According to r2SCAN, PdPtAgSn (F-43m) has a permittivity at 633 nm (ε1) of -5.6 and a permittivity at 633 nm (ε2) of 6.9.

According to r2SCAN, Sr2Mg3ZnGe4 (P-4m2) has a permittivity at 633 nm (ε1) of 11 and a permittivity at 633 nm (ε2) of 11.

At the r2SCAN level, FeNi (Fd-3m) shows a permittivity at 633 nm (ε1) of -4.2 and a permittivity at 633 nm (ε2) of 25.

According to r2SCAN, Hf<sub>8</sub>C<sub>4</sub>ON<sub>3</sub> (R-3m) has a permittivity at 633 nm (ε1) of -6.9 and a permittivity at 633 nm (ε2) of 5.5.

At the r2SCAN+rVV10 level, LaYPTe (R3m) shows a permittivity at 633 nm (ε1) of 6.1 and a permittivity at 633 nm (ε2) of 6.4.

According to r2SCAN, La<sub>2</sub>TiIr<sub>3</sub>P<sub>4</sub> (P-4m2) has a permittivity at 633 nm (ε1) of 7.3 and a permittivity at 633 nm (ε2) of 13.

At the r2SCAN level, SrCaAuZn (Amm2) shows a permittivity at 633 nm (ε1) of -9.7 and a permittivity at 633 nm (ε2) of 7.3.

According to r2SCAN, La2CuIn (P4/mmm) has a permittivity at 633 nm (ε1) of -1.5 and a permittivity at 633 nm (ε2) of 23.

According to r2SCAN, Ta5Mo4Rh (P4/mmm) has a permittivity at 633 nm (ε1) of -4.8 and a permittivity at 633 nm (ε2) of 25.

According to r2SCAN, Sc<sub>2</sub>ZrSnB (P4/mmm) has a permittivity at 633 nm (ε1) of 11 and a permittivity at 633 nm (ε2) of 22.

According to r2SCAN, LaIrC<sub>2</sub> (Cc) has a permittivity at 633 nm (ε1) of 14 and a permittivity at 633 nm (ε2) of 19.

At the r2SCAN level, BaPd4In2 (I4/mcm) shows a permittivity at 633 nm (ε1) of -4.4 and a permittivity at 633 nm (ε2) of 14.